First-principles data

[r2SCAN+rVV10 with HSE06 band edges] LaBi(100)/AlF3(10-14) contact (remark: this method failed a lab check: a barrier's change between two metals on one substrate): electron barrier = 2.24 eV, hole barrier = 8.51 eV
[DFT-r2SCAN] Cu6Zn5Al (Cmmm, #65): bulk modulus = 136 GPa
[r2SCAN+rVV10] Nb(110) on TaN-ended Ta2N(−12−11) (ε-Fe2N structure): work of separation = 4.19 J/m², work of adhesion (at most twice the metal's surface energy) = 4.19 J/m², contact angle = 46 degrees, spacing = 2.17 Å
[r2SCAN + spin-orbit coupling] C18H13BF2N2O3 (P-1): valence spin splitting = 0.00 meV, valence spin splitting coefficient α = 0.00 eV Å, conduction spin splitting = 0.00 meV, conduction spin splitting coefficient α = 0.00 eV Å